First-principles data

[PBE+U] Fe3O4 in Imma, no. 74: unit cell volume = 310.0 Å³, number of atoms in the cell = 28
[HSE06+D3] C6H2F4O2 in P21/c, no. 14: unit cell volume = 299.5 Å³, number of atoms in the cell = 28, volume per atom = 10.70 Å³
[DFT (r2SCAN)] La4NiSb in P21/m, no. 11: unit cell volume = 385.7 Å³, number of atoms in the cell = 12
[DFT-PBEsol] Sr3CoIrO6 in R-3c, no. 167: unit cell volume (hexagonal axes) = 869.2 Å³, number of atoms in the cell = 66
[hybrid DFT (HSE06)] Mg6Ti9N16 in P2, no. 3: unit cell volume (Z = 1) = 303.5 Å³
[MACE-MPA-0 (machine-learned potential)] YLuH6O6 in P-6, no. 174: unit cell volume = 119.7 Å³, number of formula units Z = 1
[DFT (LDA)] simple cubic Sb: unit cell volume (1 atom) = 28.42 Å³
[PET-OMat-S (machine-learned potential)] TiTaSi2 in P2/m, no. 10: unit cell volume = 62.50 Å³, number of atoms in the cell = 4, volume per atom = 15.62 Å³
[r2SCAN+rVV10] Mn2Au3Sb3 in P63cm, no. 185: unit cell volume (16 atoms) = 363.7 Å³
[DFT (LDA)] Sn3N4 in I-43d, no. 220: unit cell volume = 400.6 Å³, number of formula units Z = 4
[DFT (LDA)] ScAl3N4 in P3m1, no. 156: unit cell volume = 88.98 Å³, number of formula units Z = 1, volume per atom = 11.12 Å³
[hybrid DFT (HSE06)] Ca4P2Te in C2/m, no. 12: unit cell volume = 470.0 Å³, number of formula units Z = 2
[r2SCAN+rVV10] Co2ZrSe3 in P21/m, no. 11: unit cell volume (Z = 2) = 237.0 Å³
[DFT (r2SCAN)] RbSiAsTe in P63mc, no. 186: unit cell volume = 771.1 Å³, number of atoms in the cell = 24, volume per atom = 32.13 Å³
[HISS] AuSbTe in C2/c: unit cell volume (24 atoms) = 683.3 Å³
[PET-MAD-S 1.6 (machine-learned potential)] Y3Cu2Ag in P4/mmm, no. 123: unit cell volume = 130.9 Å³, number of formula units Z = 1